DFT results

r²SCAN+U run on Sr3Ti2MoO9 (C2/m) finished: separation of the two highest valence bands in the VBM spin channel = 0.01 eV